Simulation summary

Calculations on orthorhombic CsWSbO6 (Ima2) with PBEsol, quasi-harmonic to first order, at constant pressure yield a heat capacity at constant pressure at 300 K by PBEsol of 172.8 J/(mol K). With PBEsol, quasi-harmonic to first order, at constant pressure, with the electrons' part, if any, we obtain for monoclinic YNbO4 (P2/c) a heat capacity at constant pressure at 300 K by PBEsol of 115.2 J/(mol K).